crystal  space group  case  functional  remark  result
ScIn2Te4  R-3m  -  r2SCAN+rVV10  -  formation energy -0.7 eV per atom
Ca2Bi4Sb  I4/mmm  -  r2SCAN+rVV10  -  states at the Fermi level 0.48 per eV per atom
Rh2ZnIn  P4/mmm  -  SCAN+rVV10  -  formation energy -0.5 eV per atom
AgMn2InTe4  I-42m  -  r2SCAN+rVV10  -  rms displacement at 298 K (Ag, c) 0.180 Å; rms displacement at 298 K (Ag, perpendicular to c) 0.177 Å; rms displacement at 298 K (Mn, c) 0.144 Å; rms displacement at 298 K (Mn, perpendicular to c) 0.146 Å; rms displacement at 298 K (In, c) 0.134 Å; rms displacement at 298 K (In, perpendicular to c) 0.138 Å
GaVMo3S8  R3m  -  r²SCAN  -  electrons per atom (filled shells, Ga 4s) 1.0; band centre from the valence band top (filled shells, Ga 4s) -8.79 eV; electrons per atom (filled shells, Ga 4p) 1.7; electrons per atom (filled shells, V 3d) 3.8; band centre from the valence band top (filled shells, V 3d) -2.27 eV; electrons per atom (filled shells, Mo 4d) 5.1
SrAuIn4  Cmcm  -  r²SCAN  -  states at Fermi level with spin-orbit coupling 0.28 per eV per atom
Ag2Be2F7  C2/m  -  r²SCAN  -  electron density of states mass 14 m_e; effective density of conduction states at 300 K 1.3e+21 per cm³; distance to the next conduction band of its spin 3.49 eV; hole mass 8.6 m_e; hole density of states mass 15 m_e; effective density of valence states at 300 K 1.5e+21 per cm³
BaSc2F8  C2/m  -  r²SCAN  -  electron mass (at 12° from c) 2.6 m_e; electron mass (at 12° from the normal to the bc plane) 11 m_e
SrRh2S6  P-31m  -  BLYP  -  density of states within about 0.2 eV of the Fermi level 0.435 states/eV per atom
Zr6Co16Ge7  Fm-3m  -  r²SCAN  -  largest spin moment within a sphere 1.37 μB; best other order less best altermagnet -74 meV per magnetic atom
SrTiH4  R-3m  at 8 GPa  r²SCAN  -  change in volume -9.116 %
Zr2FeIr  Fm-3m  -  r²SCAN  -  sizes of spin moments (with spin-orbit coupling, Zr) 0.27 μB; sizes of spin moments (with spin-orbit coupling, Fe) 1.99 μB; sizes of spin moments (with spin-orbit coupling, Ir) 0.18 μB; net spin moment (with spin-orbit coupling) 1.11 μB per formula unit
Ca2IrO4  Cmmm  -  r²SCAN  has imaginary modes  most imaginary phonon frequency -601 cm-1
NbRhCuGa  F-43m  -  r²SCAN  -  nearest neighbours (Nb–Cu) 2.66 Å; nearest neighbours (Nb–Rh) 2.66 Å; nearest neighbours (Rh–Ga) 2.66 Å
Na2MgI4  I4/mmm  -  GGA-PBEsol  -  volume 37 Å³ per atom
BaTi6O13  P-1  Pb on Ti's site  r2SCAN, against HSE06's band edges  -  defect's acceptor level, above the valence-band top 3.20 eV; defect's deepest level, from the nearer band edge 1.11 eV
BaTiO3  C2221  Ta_Ti, site 4a at 0.03 0 0  HSE  further charges may be stable  transition level above valence band (+1/0) 3.45 eV; transition level below conduction band (+1/0) 0.15 eV
C4H3N3  Pc  +4.5% uniaxial strain along [001], other dimensions held  HSE06+BSE  -  binding energy of the lowest direct exciton 2.379 eV; energy of the lowest bright exciton 3.700 eV; refractive index at 589 nm with excitons 1.834
ScMoSbO6  Pbca  -  r2SCAN+rVV10  -  formation energy -2.4 eV per atom
TiRu/O-terminated diamond(001) Schottky junction  -  -  r²SCAN  -  interface energy -4.08 J/m²
SrAgAuZn  R3m  -  r²SCAN  -  permittivity at 633 nm (ε1) -12; permittivity at 633 nm (ε2) 6.7
NbRuSb half-Heusler  -  Sb 3d5/2  HSE  -  binding energy from the valence band top 524.81 eV
Sr4Ta3VO12  Im-3m  -  r2SCAN+U  -  magnetic moment 0.1 μB per atom
RhAuGa4  Imma  -  r²SCAN  -  field gradient Vzz (Rh) 0.68 ×10²¹ V/m²; field gradient's asymmetry (Rh) 0.39
MoRhIr4  Cmmm  -  r²SCAN  -  volume 14 Å³ per atom
Ruddlesden–Popper Ba3Zr2O7  -  Er_Ba, site 4e at 0 0 0.19, in the growth that favours it most  r2SCAN with HSE06 band edges  -  formation energy with Fermi level in mid gap 0.14 eV
Ba2PtAu2  Cmce  (101) surface plane  r²SCAN  -  surface energy 0.6 J/m²
Po3Bi2  -  ultrathin sheet  HSEsol  -  electron affinity 4.5 eV
aluminum arsenide (110) covered by Ti3Se4(10-10)  -  -  r2SCAN+rVV10 with HSE06 band edges  this method failed a lab check: a barrier's change between two metals on one substrate  electron barrier 0.730 eV; hole barrier 1.25 eV
Al2GeSiTe6  P1  -  r2SCAN+rVV10  -  density 4.66 g/cm³; energy above competing phases 52 meV/atom; cohesive energy 3.40 eV/atom
CO2  P42/mnm  at 2 GPa  sX-LDA  -  calculated band gap 8.0 eV
Ag2PtF6  R-3  +1.5% shear strain between [1-100] and [0001]  HSE  doubtful: it relaxed to a cell whose proportions differ from the given one's by over 8%  calculated smallest direct gap 4.513 eV; energy relative to the unstrained cell -0.003 meV/atom; shear stress 0.041 GPa